formula & space group & functional & result \\
\hline
RbC$_{4}$N$_{5}$ & P2$_{1}$/c, monoclinic & DFT-r2SCAN & elastic constant (C11) 25.9 GPa; elastic constant (C12) 7.5 GPa; elastic constant (C13) 12.3 GPa; elastic constant (C22) 46.2 GPa; elastic constant (C23) 7.5 GPa; elastic constant (C33) 13.6 GPa \\
CsZrPS5 & P-1 & r2SCAN+rVV10 & elastic constant (C45) -2.6 GPa; elastic constant (C46) 1.3 GPa; elastic constant (C56) 0.1 GPa \\
C$_{6}$H$_{14}$ClGdN$_{10}$O$_{7}$ & P$\bar{1}$, triclinic & r2SCAN+rVV10 & elastic constant (C11) 33.8 GPa; elastic constant (C12) 15.5 GPa; elastic constant (C13) 10.8 GPa; elastic constant (C22) 67.8 GPa; elastic constant (C23) 14.2 GPa; elastic constant (C33) 42.2 GPa \\
Ca$_{2}$Pd$_{3}$O$_{8}$ & C2/m, monoclinic & DFT-r2SCAN & elastic constant (C44) 55.8 GPa; elastic constant (C55) 50.5 GPa; elastic constant (C66) 28.1 GPa; elastic constant (C15) -3.9 GPa; elastic constant (C25) -6.3 GPa; elastic constant (C35) -11.1 GPa \\
BaPdBi$_{2}$ & Cmmm, orthorhombic & r2SCAN+rVV10 & elastic constant (C44) 51.7 GPa; elastic constant (C55) 7.2 GPa; elastic constant (C66) 9.0 GPa \\
Ag$_{6}$ZnF$_{8}$ & R$\bar{3}$, rhombohedral & DFT-r2SCAN & elastic constant (C15) 3.4 GPa \\
Sc$_{12}$Pd$_{6}$Bi & Im$\bar{3}$, cubic & DFT-r2SCAN & elastic constant (C11) 124 GPa; elastic constant (C12) 58.5 GPa; elastic constant (C44) 21.5 GPa \\
Y$_{2}$FeC & Immm, orthorhombic & r2SCAN+rVV10 & elastic constant (C44) 36.0 GPa; elastic constant (C55) 31.7 GPa; elastic constant (C66) 25.9 GPa \\
Ba2Zr2O5 & P4/mmm & DFT-r2SCAN & elastic constant (C11) 311 GPa; elastic constant (C12) 92.2 GPa; elastic constant (C13) 54.9 GPa; elastic constant (C33) 133 GPa; elastic constant (C44) 69.5 GPa; elastic constant (C66) 88.1 GPa \\
CuNiF5 & P-1 & r2SCAN+U & elastic constant (C45) -18.7 GPa; elastic constant (C46) -1.4 GPa; elastic constant (C56) 9.0 GPa \\
Ti$_{2}$IrSe$_{6}$ & C2/m, monoclinic & r2SCAN+rVV10 & elastic constant (C44) 24.1 GPa; elastic constant (C55) 30.1 GPa; elastic constant (C66) 18.7 GPa; elastic constant (C15) 11.0 GPa; elastic constant (C25) 3.9 GPa; elastic constant (C35) 25.2 GPa \\
InSb$_{2}$Se & C2/m, monoclinic & r2SCAN+rVV10 & elastic constant (C44) 25.4 GPa; elastic constant (C55) 11.6 GPa; elastic constant (C66) 7.0 GPa; elastic constant (C15) 13.9 GPa; elastic constant (C25) 1.0 GPa; elastic constant (C35) 7.9 GPa \\
lithium ethanethiolate (C$_{2}$H$_{5}$LiS) & P2$_{1}$/c, monoclinic & r2SCAN+rVV10 & elastic constant (C11) 14.0 GPa; elastic constant (C12) 10.5 GPa; elastic constant (C13) 4.8 GPa; elastic constant (C22) 22.9 GPa; elastic constant (C23) 8.3 GPa; elastic constant (C33) 24.3 GPa \\
Ag$_{2}$CdSnSe$_{3}$S & Cm, monoclinic & r2SCAN+rVV10 & elastic constant (C46) -0.2 GPa \\
bismuth telluride (Bi$_{2}$Te$_{3}$) & P$\bar{3}$m1, trigonal & r2SCAN+rVV10 & elastic constant (C11) 61.0 GPa; elastic constant (C12) 20.8 GPa; elastic constant (C13) 15.9 GPa; elastic constant (C33) 36.8 GPa; elastic constant (C44) 10.1 GPa; elastic constant (C14) -1.1 GPa \\
MgNbIrCu & F$\bar{4}$3m, cubic & DFT-r2SCAN & elastic constant (C11) 204 GPa; elastic constant (C12) 163 GPa; elastic constant (C44) 78.9 GPa \\